First-principles data

1. Al<sub>2</sub>Co<sub>5</sub>Ni (I4/mmm): PBEsol+DMFT linear specific heat coefficient γ 73.088 mJ/(mol K²)
2. V<sub>2</sub>CAsP (P2/m): PBEsol+DMFT linear specific heat coefficient γ 5.360 mJ/(mol K²)
3. Ta<sub>2</sub>V (P4/mmm): PBEsol+DMFT linear specific heat coefficient γ 13.731 mJ/(mol K²)
4. Mn4GaAl, (100) film, about 8 Å thick ({110} on the underlying tetragonal axes), with Si for the outermost Al: PBEsol+DMFT linear specific heat coefficient γ 21.672 mJ/(mol K²)
5. Rh<sub>6</sub>IrPt (P4/mmm): PBEsol+DMFT linear specific heat coefficient γ 27.776 mJ/(mol K²)
6. MgRuGa (I4mm), (1 1 0) face, 6.7 Å thick: PBEsol+DMFT linear specific heat coefficient γ 3.846 mJ/(mol K²)
7. MgPd<sub>2</sub>O<sub>3</sub> (C2/m), at the lattice parameters of MgNi<sub>2</sub>O<sub>3</sub>: PBEsol+DMFT linear specific heat coefficient γ 14.094 mJ/(mol K²)
8. B2 PtTi (Pm-3m), pressurized to 16 GPa: PBEsol+DMFT linear specific heat coefficient γ 7.034 mJ/(mol K²)
9. Ti<sub>3</sub>SbO<sub>2</sub> (P-3m1): PBEsol+DMFT linear specific heat coefficient γ 18.516 mJ/(mol K²)
10. MgIrCoAl (F-43m), (1 1 0) face, 4.2 Å thick: PBEsol+DMFT linear specific heat coefficient γ 58.84 mJ/(mol K²)
11. gamma′-Ni<sub>4</sub>N, (001) plane strained biaxially by -2.4%, remaining dimensions unchanged: PBEsol+DMFT linear specific heat coefficient γ 26.110 mJ/(mol K²)
12. YTiPt2 (P4/mmm): PBEsol+DMFT linear specific heat coefficient γ 6.096 mJ/(mol K²)
13. Ir4Pd (I4/m): PBEsol+DMFT linear specific heat coefficient γ 13.105 mJ/(mol K²)
14. Ta<sub>3</sub>W<sub>2</sub>Mo (P4/mmm), (1 1 0) face, 4.5 Å thick: PBEsol+DMFT linear specific heat coefficient γ 21.660 mJ/(mol K²)
15. Ta4Cr2C3 (P3m1): PBEsol+DMFT linear specific heat coefficient γ 8.568 mJ/(mol K²)
16. ZrFeBC (P4/nmm): PBEsol+DMFT (remark: not the ground state) linear specific heat coefficient γ 13.592 mJ/(mol K²)
17. Hf<sub>2</sub>Ru<sub>6</sub>C (Fm-3m): PBEsol+DMFT linear specific heat coefficient γ 17.433 mJ/(mol K²)
18. Mg<sub>2</sub>ZrTi, (110)-oriented slab, approx. thickness 8 Å, Li instead of the outermost Mg: PBEsol+DMFT linear specific heat coefficient γ 17.172 mJ/(mol K²)
19. MoGe2 (P6222): PBEsol+DMFT linear specific heat coefficient γ 1.014 mJ/(mol K²)
20. Mn<sub>7</sub>Ni (Pmmm), +4.5% equibiaxial strain in (001): PBEsol+DMFT linear specific heat coefficient γ 71.008 mJ/(mol K²)
21. Sc<sub>4</sub>RuCu (P4/mmm): PBEsol+DMFT linear specific heat coefficient γ 9.918 mJ/(mol K²)
22. Nb5W4 (I4/mmm): PBEsol+DMFT linear specific heat coefficient γ 16.209 mJ/(mol K²)
23. LaNiSb (P63/mmc), +3.6% biaxial strain in the (10-10) plane: PBEsol+DMFT linear specific heat coefficient γ 4.269 mJ/(mol K²)
24. TaFePtPd (I-4m2): PBEsol+DMFT linear specific heat coefficient γ 45.64 mJ/(mol K²)
25. Mg<sub>2</sub>TiHg (P4/mmm): PBEsol+DMFT linear specific heat coefficient γ 19.664 mJ/(mol K²)
26. Sr<sub>2</sub>Ru<sub>4</sub>Si<sub>2</sub>AsP (Amm2): PBEsol+DMFT linear specific heat coefficient γ 11.39 mJ/(mol K²)
27. VTaCN (P-6m2): PBEsol+DMFT linear specific heat coefficient γ 7.220 mJ/(mol K²)
28. MoAu<sub>5</sub> (P-62m): PBEsol+DMFT linear specific heat coefficient γ 24.720 mJ/(mol K²)
29. Ca<sub>3</sub>Cu<sub>2</sub>O<sub>4</sub>Br<sub>2</sub> (I4/mmm), two-dimensional structure, 1-layer slab: PBEsol+DMFT linear specific heat coefficient γ 19.13 mJ/(mol K²)
30. V<sub>2</sub>Se<sub>5</sub> (C2/c): PBEsol+DMFT linear specific heat coefficient γ 37.555 mJ/(mol K²)
31. IrNi<sub>5</sub> (C2/m), uniaxially strained by -0.8% along [001]: PBEsol+DMFT linear specific heat coefficient γ 42.354 mJ/(mol K²)
32. Pd<sub>5</sub>Ag<sub>2</sub> (C2/c): PBEsol+DMFT linear specific heat coefficient γ 27.433 mJ/(mol K²)